Simulation summary

r²SCAN+U+rVV10 predicts that monoclinic CsCrCl$_{3}$ (cesium trichlorochromate(II)) (space group C2/c, monoclinic) has a net moment per formula unit of 0.00 μB.

optPBE-vdW predicts that tetragonal VBa$_{2}$O$_{4}$ (space group I4/mmm, tetragonal) (remark: other calculations of this phase find no net moment) has a net magnetic moment of 0.87 μB per formula unit.